Calculated properties

Q: What does GGA-PBE give for K4PdSn4 (space group F-43m)?
A: The heat of formation is -0.16 eV atom⁻¹.

Q: What does r²SCAN give for KZn(CO3)F (space group P-6)?
A: The heat of formation is -2.01 eV atom⁻¹.